Computed values

- hexagonal TaNi2 (P6/mmm): r2SCAN+rVV10 cell volume (Z = 1) 38.34 Å³
- MgHgZn3Te5 (Imm2): WC cell volume (20 atoms) 602.3 Å³, volume per atom 30.12 Å³
- monoclinic InBAlN3 (P21): PET-OMat-S+D3(BJ) (machine-learned potential) cell volume 119.1 Å³, number of formula units Z 2
- PbCd3Se3Te (Pmm2): r2SCAN+rVV10 cell volume (Z = 1) 259.6 Å³
- tetragonal La2ReO5 (I4/m): r²SCAN cell volume (32 atoms) 482.6 Å³, volume per atom 15.08 Å³
- orthorhombic HfNb7C2N6 (Pmm2): PBE cell volume (Z = 1) 176.7 Å³, volume per atom 11.04 Å³
- tetragonal Y5NiSe4 (I4/m): r²SCAN cell volume 478.8 Å³, number of atoms in the cell 20
- tetragonal MgZn2Se3 (I-4m2): PBE+D4 cell volume 289.3 Å³, number of atoms in the cell 12
- orthorhombic MoRhP (Pnma): SevenNet-0 (machine-learned potential) cell volume (12 atoms) 168.3 Å³, volume per atom 14.02 Å³
- orthorhombic HfZr2SiO8 (Amm2): PBEsol cell volume 254.0 Å³, number of formula units Z 2
- HfZr2NiRu2 (I4mm): HSEsol cell volume (Z = 4) 394.6 Å³
- Zr3TiO8 (I-42m): LDA cell volume 255.9 Å³, number of formula units Z 2, volume per atom 10.66 Å³
- tetragonal Ti2MoH2 (I4/mmm): r²SCAN cell volume 105.6 Å³, number of formula units Z 2
- CdS (R3m): Stillinger-Weber (force field) cell volume (hexagonal axes, Z = 12) 596.0 Å³
- tetragonal Sc5Co4Pd (P4/mmm): r²SCAN cell volume (10 atoms) 154.6 Å³
- tetragonal FePt2 (I4/mmm): EAM (force field) cell volume (Z = 2) 80.92 Å³